Ti3B4 (001) on top of InGaSb2 (100) [zincblende (110)] by r2SCAN+rVV10 → shortest nearest-neighbour distance across the interface 2.47 angstrom, interface dipole potential step ΔV -0.57 eV
R3m NiS(11-20) on I-42d CuGaTe2(110) by r2SCAN+rVV10 → shortest nearest-neighbour distance across the interface 2.32 angstrom, interface dipole potential step ΔV 0.64 eV
BaTiSi3O9 (0001) on top of ZrSiO4 (100) by r2SCAN+rVV10 → shortest nearest-neighbour distance across the interface 1.64 angstrom
AcH2 (110) on top of CsS (101) by r2SCAN+rVV10 → shortest nearest-neighbour distance across the interface 2.85 angstrom, interface dipole potential step ΔV 1.13 eV
Ta3AlC2 (0001) on top of LiB3O5 (100) by r2SCAN+rVV10 → shortest nearest-neighbour distance across the interface 2.17 angstrom, interface dipole potential step ΔV 0.82 eV
Al (111) on top of CaMg2As2 (0001) by r2SCAN+rVV10 → shortest nearest-neighbour distance across the interface 2.59 angstrom, interface dipole potential step ΔV 0.716 eV
R3m NiS(02-21) on P63/m LaBr3(11-20) by r2SCAN+rVV10 → shortest nearest-neighbour distance across the interface 2.54 angstrom, interface dipole potential step ΔV 0.38 eV
Nb3Si2 (100) on top of MgMoN2 (0001) by r2SCAN+rVV10 → shortest nearest-neighbour distance across the interface 2.15 angstrom, interface dipole potential step ΔV 0.39 eV